DFT results

Compound  Symmetry  Method  Result
LuIn2GaO6  P-6m2  r2SCAN  unit cell volume (Z = 1) 127.7 Å³; volume per atom 12.77 Å³
ordered Ta0.5Nb0.5Te2  P2/m, monoclinic  r²SCAN+rVV10  unit cell volume 163.7 Å³; number of atoms in the cell 6
GeSn9  R3m, rhombohedral  GFN1-xTB (tight binding)  unit-cell volume (hexagonal axes) 994.3 Å³; number of formula units Z 3
TiIr2  Cmmm  r2SCAN  unit-cell volume (12 atoms) 174.1 Å³
NaInTe2  R-3m, rhombohedral  PBE  cell volume V (hexagonal axes, 12 atoms) 374.0 Å³
CsHgI2Br  Pbam, orthorhombic  r²SCAN+rVV10  unit-cell volume (10 atoms) 407.4 Å³
Mn4CoZnN2  P-6m2, hexagonal  r2SCAN  volume of the conventional unit cell 90.32 Å³; number of atoms in the cell 8; volume per atom 11.29 Å³
Sb2Ga3P4As  R3m, rhombohedral  PET-OMAD-S (machine-learned potential)  unit cell volume (hexagonal axes, Z = 3) 724.4 Å³